Computed values

1. YGeF₇ [P2₁, No. 4], for T = 300 K: r²SCAN lattice thermal conductivity 1.7 W/mK, lattice thermal conductivity without isotope scattering 1.7 W/mK, polycrystalline lattice thermal conductivity (100 nm grain size) 1.5 W/mK, thermal diffusivity due to phonons 0.66 mm²/s, isochoric heat capacity per unit volume 2.53 MJ/(m³ K), heat-capacity-weighted relative anharmonic linewidth (% of phonon frequency) 3.6
2. CaCoOS [P6₃mc, No. 186], for T = 600 K: r²SCAN κ_ph ∥ a 4.8 W/mK, b-direction phonon thermal conductivity k_ph 4.8 W/mK, c-axis phonon thermal conductivity k_ph 3.1 W/mK
3. Cd₃Mn₂Te₅ [I4̄m2, No. 119], for T = 300 K: r²SCAN+rVV10 κ_ph ∥ a 4.1 W/mK, b-direction phonon thermal conductivity k_ph 4.1 W/mK, c-axis phonon thermal conductivity k_ph 3.0 W/mK
4. Zn₂TaN₃ [Cmc2₁, No. 36], for T = 600 K: r²SCAN lattice thermal conductivity 11 W/mK, lattice thermal conductivity without isotope scattering 11 W/mK, polycrystalline lattice thermal conductivity (100 nm grain size) 6.5 W/mK, thermal diffusivity due to phonons 3.5 mm²/s, isochoric heat capacity per unit volume 3.03 MJ/(m³ K), heat-capacity-weighted relative anharmonic linewidth (% of phonon frequency) 2.0
5. La2GaN3 [C2/c], at 600 K: r²SCAN lattice thermal conductivity 1.6 W/mK, lattice thermal conductivity without isotope scattering 1.6 W/mK, polycrystalline lattice thermal conductivity (100 nm grain size) 1.4 W/mK, thermal diffusivity due to phonons 0.65 mm²/s, isochoric heat capacity per unit volume 2.52 MJ/(m³ K), heat-capacity-weighted relative anharmonic linewidth (% of phonon frequency) 6.4
6. Cu₂In₂SiS₆ [Cc, No. 9], for T = 300 K: r²SCAN κ_ph ∥ a 1.2 W/mK, b-direction phonon thermal conductivity k_ph 1.1 W/mK, c-axis phonon thermal conductivity k_ph 1.2 W/mK
7. Nb₆Co₇ μ phase, for T = 600 K: r²SCAN (remark: metallic, and in good metals electrons carry most of the heat; the lattice part leaves out scattering by electrons, so may be too high) lattice thermal conductivity 5.2 W/mK, lattice thermal conductivity without isotope scattering 5.2 W/mK, polycrystalline lattice thermal conductivity (100 nm grain size) 4.1 W/mK, thermal diffusivity due to phonons 1.8 mm²/s, isochoric heat capacity per unit volume 2.94 MJ/(m³ K), heat-capacity-weighted relative anharmonic linewidth (% of phonon frequency) 1.1
8. InAl₄S₇ [Pmn2₁, No. 31], for T = 300 K: r²SCAN lattice thermal conductivity 3.2 W/mK, lattice thermal conductivity without isotope scattering 3.3 W/mK, polycrystalline lattice thermal conductivity (100 nm grain size) 1.9 W/mK, thermal diffusivity due to phonons 2.2 mm²/s, isochoric heat capacity per unit volume 1.46 MJ/(m³ K), heat-capacity-weighted relative anharmonic linewidth (% of phonon frequency) 1.3
9. SrCo₃(PO₄)₃ [Imma, No. 74], for T = 300 K: r²SCAN+U κ_ph ∥ a 3.7 W/mK, b-direction phonon thermal conductivity k_ph 4.0 W/mK, c-axis phonon thermal conductivity k_ph 5.0 W/mK
10. Sn₅Se₇ [C2/m, No. 12], for T = 300 K: r²SCAN+rVV10 κ_ph ∥ a 0.66 W/mK, b-direction phonon thermal conductivity k_ph 1.8 W/mK, c-axis phonon thermal conductivity k_ph 0.49 W/mK
11. alpha-tantalum hemicarbide, for T = 600 K: r²SCAN (remark: metallic, and in good metals electrons carry most of the heat; by r2SCAN, their part is 52 W/(m K) at 300 K; the lattice part leaves out scattering by electrons, so may be too high) lattice thermal conductivity 84 W/mK, lattice thermal conductivity without isotope scattering 84 W/mK, polycrystalline lattice thermal conductivity (100 nm grain size) 36 W/mK, thermal diffusivity due to phonons 30 mm²/s, isochoric heat capacity per unit volume 2.80 MJ/(m³ K), heat-capacity-weighted relative anharmonic linewidth (% of phonon frequency) 0.24
12. K3OI [Pm-3m], at 300 K: r²SCAN+rVV10 lattice thermal conductivity 0.97 W/mK, lattice thermal conductivity without isotope scattering 0.97 W/mK, polycrystalline lattice thermal conductivity (100 nm grain size) 0.87 W/mK, thermal diffusivity due to phonons 0.71 mm²/s, isochoric heat capacity per unit volume 1.37 MJ/(m³ K), heat-capacity-weighted relative anharmonic linewidth (% of phonon frequency) 5.2
13. SnGe7Te8 [R3m], at 300 K: r²SCAN+rVV10 κ_ph ∥ a 2.6 W/mK, b-direction phonon thermal conductivity k_ph 2.6 W/mK, c-axis phonon thermal conductivity k_ph 1.8 W/mK
14. YAlGeO₅ [Pbam, No. 55], for T = 300 K: r²SCAN lattice thermal conductivity 11 W/mK, lattice thermal conductivity without isotope scattering 11 W/mK, polycrystalline lattice thermal conductivity (100 nm grain size) 6.7 W/mK, thermal diffusivity due to phonons 4.0 mm²/s, isochoric heat capacity per unit volume 2.76 MJ/(m³ K), heat-capacity-weighted relative anharmonic linewidth (% of phonon frequency) 1.2
15. HgCd₂SeS₂ [Cmc2₁, No. 36], for T = 300 K: r²SCAN+rVV10 lattice thermal conductivity 0.91 W/mK, lattice thermal conductivity without isotope scattering 0.92 W/mK, polycrystalline lattice thermal conductivity (100 nm grain size) 0.75 W/mK, thermal diffusivity due to phonons 0.61 mm²/s, isochoric heat capacity per unit volume 1.49 MJ/(m³ K), heat-capacity-weighted relative anharmonic linewidth (% of phonon frequency) 3.5
16. NiGeTeO₆ [P3̄1c, No. 163], for T = 300 K: r²SCAN+U κ_ph ∥ a 16 W/mK, b-direction phonon thermal conductivity k_ph 16 W/mK, c-axis phonon thermal conductivity k_ph 11 W/mK